DFT results

Within r2SCAN+rVV10, AcSBr in R-3m, no. 166 is found to have a computed smallest direct gap of 3.68 eV.

CrO in P4_2/mmc, no. 131 was studied in hybrid DFT (HSE06), where its computed smallest direct gap equals 2.81 eV and its mass density equals 4.82 g/cm³.

Within DFT (r2SCAN), K2LiRhH6 in P-3m1, no. 164 is found to have a computed smallest direct gap of 3.52 eV.

Within hybrid DFT (HSE06), PtTiSe4 in P2/m, no. 10 is found to have a computed smallest direct gap of 0.63 eV, a computed fundamental gap including spin–orbit effects of 0.37 eV and a computed min. direct gap (incl. SOC) of 0.51 eV.

C8H3B2Br4MnO3 in P-1, no. 2 was studied in hybrid DFT (HSE06), where its computed smallest direct gap equals 3.92 eV and its computed fundamental gap including spin–orbit effects equals 3.88 eV.

Mg2Fe2Se5 in P-3m1, no. 164 was studied in r2SCAN+rVV10, where its computed smallest direct gap equals 0.56 eV.

CuHg2InS4 in Pmn2_1, no. 31 was studied in hybrid DFT (HSE06), where its computed smallest direct gap equals 0.72 eV.

K3CeY2Se6 in C2/m, no. 12 was studied in hybrid DFT (HSE06), where its computed smallest direct gap equals 3.12 eV.

Within hybrid DFT (HSE06), FeWN2 in P63/mmc is found to have a computed smallest direct gap of 1.53 eV.

MgFeP4O12 in C2/c, no. 15 was studied in hybrid DFT (HSE06), where its computed smallest direct gap equals 4.49 eV.

C13H8CuF3N2Se in C2/m was studied in r2SCAN+rVV10, where its computed smallest direct gap equals 0.90 eV.

Within hybrid DFT (HSE06), NH3SO3 in Pbca is found to have a computed smallest direct gap of 7.74 eV and a computed fundamental gap including spin–orbit effects of 7.74 eV.

Within hybrid DFT (HSE06), SbSe2 in C2/m, no. 12 is found to have a computed smallest direct gap of 1.30 eV, a computed fundamental gap including spin–orbit effects of 1.14 eV and a computed min. direct gap (incl. SOC) of 1.19 eV.

Within hybrid DFT (HSE06), Rb2Tl2PoO6 in C2/m, no. 12 is found to have a computed smallest direct gap of 3.00 eV, a computed fundamental gap including spin–orbit effects of 2.59 eV and a computed min. direct gap (incl. SOC) of 2.95 eV.

TlPtF6 in R-3, no. 148 was studied in hybrid DFT (HSE06), where its computed smallest direct gap equals 2.40 eV, its computed fundamental gap including spin–orbit effects equals 2.23 eV and its computed min. direct gap (incl. SOC) equals 2.39 eV.

Within hybrid DFT (HSE06), Li4MnH6 in Im-3m is found to have a computed smallest direct gap of 2.73 eV.

Within hybrid DFT (HSE06), Cs2CuFeBr6 in I4/mmm, no. 139 is found to have a computed smallest direct gap of 1.42 eV.

NaAg2CrBr6 in R3, no. 146 was studied in hybrid DFT (HSE06), where its computed smallest direct gap equals 2.30 eV.

Within DFT (r2SCAN), BaMg2(AsO4)2 in R-3, no. 148 is found to have a computed smallest direct gap of 4.58 eV.

Within hybrid DFT (HSE06), AgTe2F11 in Ima2, no. 46 is found to have a computed smallest direct gap of 2.75 eV, a computed fundamental gap including spin–orbit effects of 2.72 eV and a computed min. direct gap (incl. SOC) of 2.73 eV.

SrAg3Ti4O12 in Im-3, no. 204 was studied in DFT (r2SCAN), where its computed smallest direct gap equals 0.50 eV.

Cs3AgS2 in R-3c, no. 167 was studied in hybrid DFT (HSE06), where its computed smallest direct gap equals 3.11 eV and its computed fundamental gap including spin–orbit effects equals 3.09 eV.

K2Zn2O3 in C2/m was studied in hybrid DFT (HSE06), where its computed smallest direct gap equals 3.10 eV and its computed fundamental gap including spin–orbit effects equals 3.10 eV.

Sr2CdBi2 in Cmc2_1, no. 36 was studied in hybrid DFT (HSE06), where its computed smallest direct gap equals 0.46 eV.

Within DFT (r2SCAN), Zn3Al2Te6 in R3, no. 146 is found to have a computed smallest direct gap of 2.08 eV.

Within hybrid DFT (HSE06), Rb3SeS2 in P-62m, no. 189 is found to have a computed smallest direct gap of 2.36 eV.

Within r2SCAN+D4, CsLiSO4 in Pnma, no. 62 is found to have a computed smallest direct gap of 6.19 eV.

Within hybrid DFT (HSE06), C6H9N7O3 in P-1, no. 2 is found to have a computed smallest direct gap of 3.34 eV and a computed fundamental gap including spin–orbit effects of 3.26 eV.

Within hybrid DFT (HSE06), CsLa2CuS4 in Cmcm, no. 63 is found to have a computed smallest direct gap of 2.00 eV and a computed fundamental gap including spin–orbit effects of 1.95 eV.

BiTi2O6 in P2_12_12, no. 18 was studied in r2SCAN+rVV10, where its computed smallest direct gap equals 1.01 eV.

GdPoCl in P4/nmm, no. 129 was studied in hybrid DFT (HSE06), where its computed smallest direct gap equals 0.89 eV.

Within hybrid DFT (HSE06), Rb2PdSb2 in Cmcm, no. 63 is found to have a computed smallest direct gap of 1.56 eV, a computed fundamental gap including spin–orbit effects of 1.26 eV and a computed min. direct gap (incl. SOC) of 1.52 eV.